DFT results

With r²SCAN, we obtain for BaMgS2 [Pmmn] a cell volume (8 atoms) of 204.1 Å³.